| Compound | Symmetry | Functional | Remark | Total spin moment [μB per formula unit] |
|---|---|---|---|---|
| NdPt3 | No. 221 | PBEsol | 4f moments left out | 0.00 |
| CaInBr3 | No. 63 | r2SCAN+rVV10 | - | 0.00 |
| NpGa3 | No. 123 | optB86b-vdW | not the ground state | 0.00 |
| LiCa2AuN2 | No. 136 | r2SCAN | - | 0.00 |
| GeNbO3F | No. 14 | HSE06 | - | 0.00 |
| Cs2MnH6 | No. 186 | r2SCAN | - | 3.00 |
| MnSb2F12 | No. 2 | r2SCAN+rVV10 | other calculations of this phase find no net moment | 5.00 |
| Hg3UCl12 | No. 162 | HSE06+D3 | - | 0.00 |
| GdOH | No. 166 | HSE06 | other calculations of this phase find no net moment | 7.00 |
| YSc2ZrN4 | R3m | r2SCAN | - | 0.00 |
| MgFe2O4 | Imma | BLYP | - | 0.1 |
| Mg2Sc2MoWO8 | No. 12 | optB86b-vdW | not the ground state; doubtful: the run may have ended in a false, metastable or unconverged electronic or spin state | 0.07 |
| Mn2ScMoO6 | No. 1 | r2SCAN+U | - | 0.00 |
| CrTiO3 | Ibca | r2SCAN+U+rVV10 | - | 4.0 |
| Ba3Au | No. 123 | r2SCAN | - | 0.2 |
| MgCrO2 | No. 123 | LDA | not the ground state | 3.63 |
| Rb2AgCuCl6 | Fm-3m | r2SCAN+rVV10 | - | 0.00 |
| CaRuO3 | No. 140 | r2SCAN+rVV10 | - | 2.00 |
| Sr3FeN3 | No. 63 | r2SCAN | - | 0.00 |
| Mn8P2Sb5As | Cm | LDA | another spin order may be lower | 13.83 |
| ScMn2Ir3Si3 | Pnma | r2SCAN | - | 7.58 |
| LaCuCdAs2 | P3m1 | r2SCAN+rVV10 | - | 0.00 |
| NdZnSbO | P4/nmm | HSEsol | 4f moments left out | 0.00 |
| MnFeCo | No. 107 | PBEsol | doubtful | 0.92 |
| Bi3SbTe6 | P21/m | r2SCAN | - | 0.00 |
| CaEu3Ni4 | No. 156 | r2SCAN | the magnetic order is undecided | 21.46 |
| Zr3Sb | No. 63 | r2SCAN+rVV10 | - | 0.00 |
| FeAu12In3 | No. 123 | HSE06 | another spin order may be lower | 3.27 |
| Ge2O3(TeO3) | No. 157 | r2SCAN | - | 0.00 |
| LiAuAs2I8 | No. 2 | r2SCAN | - | 0.00 |
| CsTaF6 | P63mc | PBE | - | 0.00 |
| Ba20RhRu11O48 | Pm | r2SCAN | - | 3.28 |